Calculated properties

When orthorhombic InGa3AsBi3 (space group Amm2) is calculated with BEEF-vdW, the unit cell volume (16 atoms) is 536.4 Å³.
We ran HSE06 on TiNiAl6 (space group C2) and found that its unit cell volume is 713.9 Å³ and its number of atoms in the cell is 48.
We ran rev-vdW-DF2 on tetragonal GeBiSbSe4 (space group I-4m2) and found that its unit cell volume is 388.5 Å³ and its number of formula units Z is 2.
When K2Sr2Mg5Ti2Sb6TeO30 (space group P3) is calculated with r2SCAN+rVV10, the unit cell volume is 614.4 Å³ and the number of formula units Z is 1.
We ran TM on TaRhIr2 (space group P4/mmm) and found that its unit cell volume (4 atoms) is 58.43 Å³ and its volume per atom is 14.61 Å³.
When monoclinic OsSrOF4 (space group C2/c) is calculated with r2SCAN, the unit cell volume is 445.8 Å³, the number of formula units Z is 4 and the volume per atom is 15.92 Å³.
When tetragonal V2WTiGe2 (space group P4mm) is calculated with r2SCAN, the unit cell volume (Z = 1) is 87.63 Å³ and the volume per atom is 14.61 Å³.
We ran PBEsol on Fe4Al3 (space group I4/mmm) and found that its unit cell volume is 170.2 Å³ and its number of atoms in the cell is 14.
When trigonal GaAl2Fe9 (space group P-3m1) is calculated with HSE06, the unit cell volume (12 atoms) is 155.3 Å³ and the volume per atom is 12.94 Å³.
When monoclinic V2Cs4S5 (space group Cm) is calculated with PBEsol, the unit cell volume (22 atoms) is 874.7 Å³.
When NaLiPb2S3 (space group Cm) is calculated with LDA, the unit cell volume is 342.8 Å³ and the number of formula units Z is 2.
When Fe2P-type Pt2Ge is calculated with optB88-vdW, the unit cell volume is 143.5 Å³ and the number of formula units Z is 3.
When Ni3In2Se2 (space group R-3m) is calculated with PBEsol, the unit cell volume (hexagonal axes) is 348.2 Å³ and the number of atoms in the cell is 21.
We ran PBEsol+U on trigonal Pd2LaSrSb2 (space group P-3m1) and found that its unit cell volume is 153.6 Å³ and its number of formula units Z is 1.
When monoclinic GaZn2AgTe4 (space group Pm) is calculated with PBEsol, the unit cell volume (8 atoms) is 232.8 Å³.
When orthorhombic PbSi3C2Ge2 (space group Cmm2) is calculated with PBE, the unit cell volume is 277.7 Å³ and the number of formula units Z is 2.
When orthorhombic Al8Mn2Li (space group Pbam) is calculated with r2SCAN, the unit cell volume (Z = 4) is 723.8 Å³.
When orthorhombic Pt4Ru4Mo4WTa3 (space group Immm) is calculated with HISS, the unit cell volume is 478.1 Å³ and the number of atoms in the cell is 32.
We ran PBEsol on MnV2O4 (space group Fd-3m) and found that its unit cell volume (Z = 8) is 579.6 Å³.
We ran PET-OMat-S (machine-learned potential) on orthorhombic NbTaS5 (space group Imma) and found that its unit cell volume (Z = 4) is 701.5 Å³.
We ran LDA on monoclinic Sn4Rb2Cl5Br5 (space group Cm) and found that its unit cell volume is 872.8 Å³ and its number of atoms in the cell is 32.
When rhombohedral B7P4Sb3 (space group R3m) is calculated with PET-OMAD-S (machine-learned potential), the unit cell volume (hexagonal axes) is 593.4 Å³ and the number of atoms in the cell is 42.
We ran PBE on rhombohedral CdBa2B6O12 (space group R-3) and found that its unit cell volume (hexagonal axes, Z = 3) is 808.6 Å³.
When monoclinic Pt3RuZr4Ge4 (space group Pm) is calculated with r2SCAN, the unit cell volume (12 atoms) is 204.3 Å³.
We ran PBEsol on orthorhombic ZnMg (space group Cmcm) and found that its unit cell volume is 140.6 Å³ and its number of formula units Z is 4.
When tetragonal Mo3Ta (space group P4/mmm) is calculated with r2SCAN, the unit cell volume is 64.82 Å³ and the number of atoms in the cell is 4.
We ran SCAN+rVV10 on trigonal MoW3Se2Te6 (space group P3m1) and found that its unit cell volume (12 atoms) is 288.3 Å³.
We ran r2SCAN on orthorhombic Sn2ZnSr (space group Cmcm) and found that its unit cell volume is 438.7 Å³ and its number of atoms in the cell is 16.
When cubic GaRe3 (space group Pm-3n) is calculated with PBEsol, the unit cell volume is 115.7 Å³, the number of formula units Z is 2 and the volume per atom is 14.46 Å³.
When Cd2Al3GaS8 (space group C2) is calculated with PBEsol, the unit cell volume is 618.5 Å³ and the number of formula units Z is 2.
When tetragonal CaBa (space group P4/mmm) is calculated with r2SCAN, the unit cell volume is 109.2 Å³ and the number of formula units Z is 1.
We ran PBEsol on monoclinic Zr3ScC3Br2 (space group P2/m) and found that its unit cell volume (Z = 2) is 300.4 Å³.